Computed values

| crystal | symmetry | case | functional | result |
|---|---|---|---|---|
| orthorhombic ordered Mg₀.₅Zn₀.₅Te | Pna2₁, no. 33 | at 300 K | r2SCAN+rVV10 | cubic anharmonicity of the forces at classical thermal amplitudes as a percentage of the harmonic term 23; four-phonon percentage of the total scattering rate of heat-carrying phonons 19; coherences' conductivity κC as a percentage of total lattice thermal conductivity 1 |
| tetragonal CrMgSe₂ | P4/mmm, no. 123 | at 600 K | r2SCAN | cubic anharmonicity of the forces at classical thermal amplitudes as a percentage of the harmonic term 30; four-phonon percentage of the total scattering rate of heat-carrying phonons 22; coherences' conductivity κC as a percentage of total lattice thermal conductivity 5 |
| orthorhombic hafnium carbodiimide (Hf(CN₂)₂) | Pbcn, no. 60 | at 300 K | r2SCAN | cubic anharmonicity of the forces at classical thermal amplitudes as a percentage of the harmonic term 15 |
| 2H-silver gallium oxide | P6₃/mmc, no. 194 | at 600 K | r2SCAN | cubic anharmonicity of the forces at classical thermal amplitudes as a percentage of the harmonic term 24; four-phonon percentage of the total scattering rate of heat-carrying phonons 17; coherences' conductivity κC as a percentage of total lattice thermal conductivity 3 |
| triclinic Gd₂MoO₁₂Se₃ | P-1, no. 2 | at 600 K | r2SCAN | cubic anharmonicity of the forces at classical thermal amplitudes as a percentage of the harmonic term 20; four-phonon percentage of the total scattering rate of heat-carrying phonons 9; coherences' conductivity κC as a percentage of total lattice thermal conductivity 24 |
| monoclinic F₄LiMn | P2₁/c, no. 14 | at 300 K | r2SCAN+U | cubic anharmonicity of the forces at classical thermal amplitudes as a percentage of the harmonic term 19; four-phonon percentage of the total scattering rate of heat-carrying phonons 14; coherences' conductivity κC as a percentage of total lattice thermal conductivity 16 |
| orthorhombic BiIn₂O₈Sb | Cmmm, no. 65 | at 300 K | r2SCAN | cubic anharmonicity of the forces at classical thermal amplitudes as a percentage of the harmonic term 14; four-phonon percentage of the total scattering rate of heat-carrying phonons 8; coherences' conductivity κC as a percentage of total lattice thermal conductivity 2 |
| SrCaCo(PO4)2 | P-1 | at 300 K | r2SCAN+U | cubic anharmonicity of the forces at classical thermal amplitudes as a percentage of the harmonic term 14; four-phonon percentage of the total scattering rate of heat-carrying phonons 11; coherences' conductivity κC as a percentage of total lattice thermal conductivity 20 |
| orthorhombic Pd₃S | Cmcm, no. 63 | at 300 K | r2SCAN | cubic anharmonicity of the forces at classical thermal amplitudes as a percentage of the harmonic term 23; four-phonon percentage of the total scattering rate of heat-carrying phonons 11; coherences' conductivity κC as a percentage of total lattice thermal conductivity 7 |
| AgMg2InSe4 | Cm | at 300 K | r2SCAN+rVV10 | cubic anharmonicity of the forces at classical thermal amplitudes as a percentage of the harmonic term 24; four-phonon percentage of the total scattering rate of heat-carrying phonons 31; coherences' conductivity κC as a percentage of total lattice thermal conductivity 11 |
| monoclinic Ce₂Rb₃Te₆Y | C2/m, no. 12 | at 600 K | r2SCAN+rVV10 | cubic anharmonicity of the forces at classical thermal amplitudes as a percentage of the harmonic term 30; four-phonon percentage of the total scattering rate of heat-carrying phonons 17; coherences' conductivity κC as a percentage of total lattice thermal conductivity 18 |
| epsilon-indium sulfide | - | at 600 K | r2SCAN | cubic anharmonicity of the forces at classical thermal amplitudes as a percentage of the harmonic term 26; four-phonon percentage of the total scattering rate of heat-carrying phonons 14; coherences' conductivity κC as a percentage of total lattice thermal conductivity 15 |
| Li8PuO6 | R-3 | at 300 K | r2SCAN | cubic anharmonicity of the forces at classical thermal amplitudes as a percentage of the harmonic term 18; four-phonon percentage of the total scattering rate of heat-carrying phonons 8; coherences' conductivity κC as a percentage of total lattice thermal conductivity 22 |
| tetragonal ordered Cd₀.₅Zn₀.₅O | P-4m2, no. 115 | at 300 K | r2SCAN | cubic anharmonicity of the forces at classical thermal amplitudes as a percentage of the harmonic term 23; four-phonon percentage of the total scattering rate of heat-carrying phonons 14; coherences' conductivity κC as a percentage of total lattice thermal conductivity 1 |
| triclinic AuGd₃O₆ | P-1, no. 2 | at 300 K | r2SCAN | cubic anharmonicity of the forces at classical thermal amplitudes as a percentage of the harmonic term 16; four-phonon percentage of the total scattering rate of heat-carrying phonons 8; coherences' conductivity κC as a percentage of total lattice thermal conductivity 5 |
| Dy2O2(CN2) | P-3m1 | at 600 K | r2SCAN | cubic anharmonicity of the forces at classical thermal amplitudes as a percentage of the harmonic term 22; four-phonon percentage of the total scattering rate of heat-carrying phonons 20; coherences' conductivity κC as a percentage of total lattice thermal conductivity 10 |